crystal & space group & case & functional & result \\
\hline
NPbTh$_{3}$ & Pm-3m & - & r²SCAN & bulk modulus B$_0$ 100 GPa \\
Pt$_3$In & No. 221 & on the lattice of Ag3In & PET-OMAD-S (machine-learned potential) & Hill-averaged shear modulus G$_H$ 30.23 GPa; Young's modulus (Voigt–Reuss–Hill average) 83.38 GPa; elastic modulus C$_{11}$ 148.8 GPa; elastic modulus C$_{12}$ 98.22 GPa; elastic modulus C$_{44}$ 34.06 GPa; Poisson's ratio (Voigt–Reuss–Hill average) 0.379 \\